Calculated properties

compound; symmetry; functional; result
tetragonal CoNi2Ge6; I4/mmm; MS2; "unit cell volume 266.5 Å³; number of atoms in the cell 18"
hexagonal ZnGeN2 (zinc germanium nitride); P-6m2; r2SCAN+D3(BJ)-ATM; volume of the unit cell (Z = 1) 50.61 Å³
orthorhombic Mg2TaN3; Cmc2_1; r²SCAN; "unit cell volume (24 atoms) 316.3 Å³; volume per atom 13.18 Å³"
hexagonal Nd3FeGaSe7; P6_3; r²SCAN; "volume of the conventional unit cell 599.5 Å³; number of formula units Z 2; volume per atom 24.98 Å³"
trigonal SnBr2O3S2; P3_121; r2SCAN+D3(BJ); "volume of the conventional unit cell 515.5 Å³; number of formula units Z 3"
orthorhombic Ta4SiCN2; Pmm2; HSE06; "unit cell volume (Z = 1) 98.75 Å³; volume per atom 12.34 Å³"
Co2Ni2AsP; Imma; HSE03; volume of the conventional unit cell (24 atoms) 274.3 Å³
InTe; P63/mmc; r²SCAN; volume of the unit cell (4 atoms) 122.6 Å³
rhombohedral RbBrF6 (rubidium hexafluorobromate); R-3; r²SCAN; cell volume (hexagonal axes, Z = 3) 383.0 Å³
hexagonal NbWS2Se2; P-6m2; PBE+D3(BJ); "unit cell volume (Z = 1) 115.2 Å³; volume per atom 19.20 Å³"
monoclinic HfZrC2; Cm; r²SCAN; "volume of the unit cell 306.2 Å³; number of formula units Z 6"
hexagonal PdSe (palladium(II) selenide); P6_3/mmc; PBEsol; "conventional cell volume 71.51 Å³; number of atoms in the cell 4"
monoclinic LuYCl6; Cc; r2SCAN+rVV10; "cell volume V (32 atoms) 929.6 Å³; volume per atom 29.05 Å³"
monoclinic InGaAlP3; Cm; PBEsol; "unit cell volume 262.0 Å³; number of formula units Z 2"
cubic Ge5HfN8; F-43m; SevenNet-0 (machine-learned potential); "volume of the conventional unit cell 609.4 Å³; number of atoms in the cell 56"
tetragonal Mg2PdSi2; P4/mbm; HSE06; "conventional cell volume (10 atoms) 167.3 Å³; volume per atom 16.73 Å³"
hcp Ta; P63/mmc; PBE; "cell volume V 37.46 Å³; number of atoms in the cell 2"
tetragonal Mn2CoGa; P4mm; MACE-MPA-0 (machine-learned potential); "conventional cell volume 47.12 Å³; number of formula units Z 1; volume per atom 11.78 Å³"
Ba2PtZn; Amm2; r²SCAN; "volume of the unit cell 263.5 Å³; number of formula units Z 2"
monoclinic Ni3Ag3Sn2; Pm; PET-OMat-S (machine-learned potential); "volume of the conventional unit cell 128.8 Å³; number of formula units Z 1"
GeSi3C4; P-4m2; PBEsol; "cell volume 85.68 Å³; number of formula units Z 1"
orthorhombic Sc4Cu5Ag; Amm2; HSE06; "cell volume 335.6 Å³; number of formula units Z 2; volume per atom 16.78 Å³"
monoclinic GaAlSb2; P2/m; PBEsol; "volume of the conventional unit cell 235.3 Å³; number of formula units Z 2"
LiMgAs; F-43m; PBEsol+D3; "unit cell volume 230.5 Å³; number of atoms in the cell 12"